## Sn2Ge2S2TeSe (Pm)
LDA results
conventional cell volume: 189.6 Å³
number of atoms in the cell: 8
volume per atom: 23.70 Å³

## Pd₃CaO₄ (Pm3̄n)
r²SCAN results
unit cell volume (16 atoms): 191.2 Å³

## BiBaO₂I (I4mm)
HSE06 results
unit cell volume (Z = 2): 247.6 Å³

## BaNaRb₂F₆ (Fm3̄m)
HSE06 results
unit cell volume: 830.0 Å³
number of atoms in the cell: 40